First-principles data

Compound	Symmetry	Method	Result
double perovskite Cs2LiGdCl6	-	r2SCAN+rVV10	occupied Cs p-band center -5.75 eV
CsCaZnCl5	#15	r2SCAN+rVV10	occupied Cs p-band center -5.51 eV; energy gap from the top of the Cs p band up to the bottom of the Cl p band 2.29 eV
cesium strontium chloride	#167	r2SCAN+rVV10	occupied Cs p-band center -5.79 eV; energy gap from the top of the Cs p band up to the bottom of the Cl p band 4.39 eV
cubic perovskite CsCaF3	Pm-3m	DFT (r2SCAN)	occupied Cs p-band center -4.29 eV; width of the forbidden energy range directly above the cesium p band 2.30 eV